Computed values

K2SrSnCl6 (R3) by hybrid DFT (HSE06) => computed min. direct gap 4.65 eV, computed E_g (with SOC) 4.56 eV, computed SOC-corrected minimum direct gap 4.56 eV